chalcopyrite CuGaTe2
functional: r²SCAN+rVV10
formation energy per atom: -0.3 eV per atom
observed: formation enthalpy = -168.2 kJ/mol

lithium magnesium mercury arsenide (Li4Mg3HgAs4) in P-43m
functional: DFT (r2SCAN)
formation energy per atom: -0.8 eV per atom

magnesium iridium zinc boride (MgIr5Zn2B2) in P4/mbm
functional: DFT (r2SCAN)
formation energy per atom: -0.2 eV per atom

Cs2Co2O5 in R32
functional: r²SCAN+U+rVV10
formation energy per atom: -1.2 eV per atom

V4Ni4B2Si5 in I4/mmm
functional: DFT (PBE)
formation energy per atom: -0.3 eV per atom

barium osmium nitride (Ba2OsN4) in C2/m
functional: DFT (PBE)
formation energy per atom: -0.5 eV per atom

Tl3OBr in Pnma
functional: DFT (r2SCAN)
formation energy per atom: -0.7 eV per atom

cesium copper sulfide (CsCuS2) in Cmcm
functional: DFT (r2SCAN)
formation energy per atom: -0.7 eV per atom

LaMgSiAs in P-3m1
functional: DFT (PBEsol)
formation energy per atom: -0.9 eV per atom

samarium tantalum oxide (SmTaO4) in P21/c
functional: DFT (r2SCAN)
formation energy per atom: -3.5 eV per atom

cesium lead lanthanum telluride (CsPb3LaTe5) in R3m
functional: r²SCAN+rVV10
formation energy per atom: -1.0 eV per atom

FeOBr in Pca21
functional: r²SCAN+U+rVV10
formation energy per atom: -1.1 eV per atom

NbAlN2 in P3m1
functional: PET-OMat-S (machine-learned potential)
formation energy per atom: -0.9 eV per atom

lithium beryllium phosphide (LiBeP) in P4/nmm
functional: DFT (r2SCAN)
formation energy per atom: -0.7 eV per atom

K2CoAlO4 in C2
functional: r²SCAN+U
formation energy per atom: -2.1 eV per atom

Ag2(NO3)Cl in Pnma
functional: DFT (r2SCAN)
formation energy per atom: -0.4 eV per atom